First-principles data

orthorhombic LiFeN [Pmn2$_1$, No. 31]; SevenNet-0 (machine-learned potential); unit-cell volume 55.53 Å³; number of formula units Z 2
orthorhombic SnP$_3$ [Pmm2, No. 25]; HSE06; volume of the conventional unit cell 75.71 Å³; number of atoms in the cell 4
SrMgIrZn2 [P4/mmm]; r²SCAN; unit cell volume (5 atoms) 115.8 Å³
diamond cubic Si; PBE; conventional cell volume 163.5 Å³; number of atoms in the cell 8; volume per atom 20.44 Å³
rhombohedral BiScSTe$_2$ [R3m, No. 160]; r2SCAN+rVV10; volume of the conventional unit cell (hexagonal axes) 430.4 Å³; number of formula units Z 3
rhombohedral Co$_2$Ti$_3$W(PO$_4$)$_6$ [R3, No. 146]; r2SCAN+U; unit cell volume (hexagonal axes, 108 atoms) 1333 Å³
orthorhombic Ag$_2$CuPS$_4$ [Fmm2, No. 42]; MACE-MPA-0 (machine-learned potential); conventional cell volume (32 atoms) 656.9 Å³
monoclinic SnHgSe$_2$ [Cm, No. 8]; PBEsol; conventional cell volume 230.4 Å³; number of atoms in the cell 8
RbHg2GaTe4 [I222]; HSE06; volume of the unit cell (Z = 2) 622.0 Å³
monoclinic Rb$_2$TlInBr$_4$ [P2/m, No. 10]; MACE-MPA-0 (machine-learned potential); volume of the unit cell (8 atoms) 325.4 Å³
monoclinic ordered ZrS$_{1.5}$Se$_{0.5}$ [Cm, No. 8]; GFN1-xTB (tight binding) (remark: doubtful: it relaxed to a cell whose proportions differ from the given one's by over 8%); cell volume V (12 atoms) 260.8 Å³; volume per atom 21.74 Å³
cubic Li$_3$Zn [Fm$\bar{3}$m, No. 225]; PBEsol; unit-cell volume 252.8 Å³; number of formula units Z 4
simple cubic Bi; PBEsol; unit-cell volume 33.32 Å³; number of atoms in the cell 1; volume per atom 33.32 Å³
monoclinic TiSiC$_2$ [Cm, No. 8]; PBEsol; volume of the unit cell (16 atoms) 185.3 Å³; volume per atom 11.58 Å³
monoclinic PrLu$_3$O$_6$ [P2$_1$/m, No. 11]; PBE; unit cell volume 275.8 Å³; number of atoms in the cell 20
monoclinic HfSnPt$_2$S$_8$ [C2/m, No. 12]; rev-vdW-DF2; volume of the conventional unit cell 490.7 Å³; number of atoms in the cell 24
orthorhombic ordered HgS$_{0.5}$Te$_{0.5}$ [Pmc2$_1$, No. 26]; PBEsol; cell volume 238.7 Å³; number of atoms in the cell 8
SiSn [P4122]; PET-MAD-S 1.6 (machine-learned potential); unit-cell volume 216.2 Å³; number of formula units Z 4
hexagonal Hf$_3$Mo$_3$Ge$_2$As [P$\bar{6}$, No. 174]; r²SCAN; unit cell volume 153.0 Å³; number of atoms in the cell 9; volume per atom 17.00 Å³
hexagonal Fe$_6$Ge$_2$P [P$\bar{6}$2m, No. 189]; r²SCAN; cell volume V 107.8 Å³; number of atoms in the cell 9
rhombohedral NiCoSe$_2$ [R$\bar{3}$m, No. 166]; HSE06; conventional cell volume (hexagonal axes, Z = 3) 230.0 Å³; volume per atom 19.17 Å³
rhombohedral Lu$_3$AlTe$_6$ [R$\bar{3}$, No. 148]; PBEsol; cell volume V (hexagonal axes) 892.8 Å³; number of formula units Z 3
monoclinic RuVO$_2$F$_6$ [P2$_1$, No. 4]; r2SCAN+U; volume of the conventional unit cell 256.6 Å³; number of formula units Z 2
trigonal BeZnO$_2$ [P3m1, No. 156]; r2SCAN+D3(BJ); unit cell volume 36.74 Å³; number of atoms in the cell 4